Formula & Symmetry & System & Method & Remark & Result \\
\hline
Nd2CdGe2 & P4/mbm & - & r2SCAN meta-GGA & - & energy above the hull (EAH) 0.0 meV/atom; density of states at the Fermi level 0.34 per eV per atom; band-structure Sommerfeld coefficient γ$_{band}$ 3.95 mJ/(mol K²); D$_{calc}$ 7.44 g/cm^3 \\
a-(TiO$_{2}$)$_{0.367}$(PbO)$_{0.311}$(Nb$_{2}$O$_{5}$)$_{0.111}$(SiO$_{2}$)$_{0.211}$ & - & - & r2SCAN+rVV10 & a learned potential made the glass; the cells have voids & phonon entropy S$_{ph}$ (T = 300 K) 2.56 k_B per atom; ZPE 72.5 meV/atom \\
CaSc$_{4}$In$_{5}$ & P4/mmm & - & r2SCAN meta-GGA & - & energy above the hull (EAH) 45 meV/atom; cohesive energy per atom 3.54 eV/atom; density of states at the Fermi level 0.58 per eV per atom; band-structure Sommerfeld coefficient γ$_{band}$ 13.7 mJ/(mol K²); D$_{calc}$ 5.63 g/cm^3 \\
Co$_{2}$Ga$_{2}$Ge & P-3m1 & - & r2SCAN meta-GGA & - & energy above the hull (EAH) 16 meV/atom; cohesive energy per atom 3.95 eV/atom; density of states at the Fermi level 0.61 per eV per atom; band-structure Sommerfeld coefficient γ$_{band}$ 7.20 mJ/(mol K²); D$_{calc}$ 8.25 g/cm^3 \\
TaV$_{2}$O$_{6}$ & Amm2 & - & r2SCAN+U & - & vibrational entropy at 50 K 7.2 J/(mol K); vibrational entropy at 100 K 30.6 J/(mol K); vibrational entropy at 200 K 92.7 J/(mol K); vibrational entropy at 298 K 152.1 J/(mol K); vibrational entropy at 600 K 285.3 J/(mol K); vibrational entropy at 1000 K 394.2 J/(mol K) \\
Fe$_{5}$Co$_{6}$Si & Immm & - & r2SCAN meta-GGA & - & energy above the hull (EAH) 13 meV/atom; cohesive energy per atom 4.97 eV/atom; density of states at the Fermi level 0.29 per eV per atom; band-structure Sommerfeld coefficient γ$_{band}$ 8.2 mJ/(mol K²); D$_{calc}$ 8.09 g/cm^3 \\
Mn$_{3}$Al$_{5}$ & Cmmm & - & r2SCAN meta-GGA & - & energy above the hull (EAH) 8 meV/atom; cohesive energy per atom 3.73 eV/atom; density of states at the Fermi level 0.36 per eV per atom; band-structure Sommerfeld coefficient γ$_{band}$ 6.80 mJ/(mol K²); D$_{calc}$ 4.40 g/cm^3 \\
Cu$_{5}$MoCl$_{12}$ & C2/m & - & r2SCAN+U+rVV10 & - & energy above the hull (EAH) 15 meV/atom; density of states at the Fermi level 0.32 per eV per atom; band-structure Sommerfeld coefficient γ$_{band}$ 13.5 mJ/(mol K²); D$_{calc}$ 3.66 g/cm^3 \\
Ta$_{4}$NiP & I422 & - & r2SCAN meta-GGA & - & energy above the hull (EAH) 9 meV/atom; cohesive energy per atom 7.27 eV/atom; density of states at the Fermi level 0.50 per eV per atom; band-structure Sommerfeld coefficient γ$_{band}$ 7.14 mJ/(mol K²); D$_{calc}$ 14.62 g/cm^3; E$_{form}$ (SOC) -0.632 eV/atom \\
Sc$_{2}$FeCoGa$_{4}$ & Pm & - & r2SCAN meta-GGA & - & energy above the hull (EAH) 90 meV/atom; cohesive energy per atom 4.05 eV/atom; density of states at the Fermi level 0.43 per eV per atom; band-structure Sommerfeld coefficient γ$_{band}$ 8.08 mJ/(mol K²); D$_{calc}$ 6.38 g/cm^3 \\
Cr$_{5}$Al(1 0 0) surface & Cmmm & 8.2 Å thick film & PBEsol+DMFT & - & Sommerfeld parameter γ 34.038 mJ/(mol K²) \\
LaZn$_{2}$Al$_{6}$ & P4/mmm & - & r2SCAN meta-GGA & - & energy above the hull (EAH) 85 meV/atom; cohesive energy per atom 3.35 eV/atom; density of states at the Fermi level 0.54 per eV per atom; band-structure Sommerfeld coefficient γ$_{band}$ 11.43 mJ/(mol K²); D$_{calc}$ 4.38 g/cm^3 \\